Pd$_2$MgCa$_2$ (#71) | PET-OMAD-S (machine-learned potential) | lowest optical-branch frequency at the BZ center (negative for an imaginary mode) 91.18 1/cm
CuPdCa$_2$P$_2$ (#187) | MACE-MPA-0 (machine-learned potential) | lowest optical-branch frequency at the BZ center (negative for an imaginary mode) 76.63 1/cm
Ta4CoSi (I422), +1.6% uniaxial strain along [110] | PET-OMat-S (machine-learned potential) | lowest optical-branch frequency at the BZ center (negative for an imaginary mode) 70.45 1/cm
GaTlSSe (#186), (0001)-plane biaxial strain: +3.6%, cell clamped out of plane | PET-MAD-S 1.6+D3(BJ) (machine-learned potential) | lowest optical-branch frequency at the BZ center (negative for an imaginary mode) 16.05 1/cm
YZrCu2Sn2 (P-6m2) | DFT-PBEsol | lowest optical-branch frequency at the BZ center (negative for an imaginary mode) 95.76 1/cm
AgSbS2 (Pnma) | DFT-r2SCAN | lowest optical-branch frequency at the BZ center (negative for an imaginary mode) 15.10 1/cm | mean electronic dielectric constant ε$_∞$ 9.315 | static refractive index n(0) averaged over directions 3.052
Pd$_2$HfMg (#225), +3% (111) biaxial strain | DFT-HSE06 | lowest optical-branch frequency at the BZ center (negative for an imaginary mode) 74.31 1/cm
Pb$_4$SSe$_2$Te (#160), under 3 GPa | DFT-r2SCAN | lowest optical-branch frequency at the BZ center (negative for an imaginary mode) 39.51 1/cm
Al$_2$ZnZr (#123), at the lattice parameters of ZrAuAl$_2$ | DFT-r2SCAN | lowest optical-branch frequency at the BZ center (negative for an imaginary mode) 133.9 1/cm
LiBC (#187) | DFT (LDA) | lowest optical-branch frequency at the BZ center (negative for an imaginary mode) 351.7 1/cm
Ba$_4$As$_2$BrI (#166) | DFT-PBEsol | lowest optical-branch frequency at the BZ center (negative for an imaginary mode) 30.21 1/cm
LaAg2Al2 (I4/mmm), +1% uniaxial strain along [110] | DFT-HSE06 | lowest optical-branch frequency at the BZ center (negative for an imaginary mode) 56.18 1/cm
α-KrF$_2$ (#139), under 4 GPa | SevenNet-l3i5+D3(BJ) (machine-learned potential) | lowest optical-branch frequency at the BZ center (negative for an imaginary mode) 149.9 1/cm
LaAcK$_2$Te$_4$ (#10) | DFT-r2SCAN | lowest optical-branch frequency at the BZ center (negative for an imaginary mode) 42.15 1/cm | mean electronic dielectric constant ε$_∞$ 5.358 | static refractive index n(0) averaged over directions 2.315
ZnMn$_3$C (#221), +2.4% (110) biaxial strain | DFT-r2SCAN | lowest optical-branch frequency at the BZ center (negative for an imaginary mode) 134.5 1/cm
LuSi (Cmcm) | DFT-HSE06 | lowest optical-branch frequency at the BZ center (negative for an imaginary mode) 112.0 1/cm